Calculated properties

| compound | symmetry | functional | remark | energy of mixing from LiCu3 and AlCu3 in the Pm-3m structure [meV/atom] |
|---|---|---|---|---|
| tetragonal Cu6AlLi | P4/mmm | WC | doubtful: it includes the strain energy of another functional's geometry | -14.24 |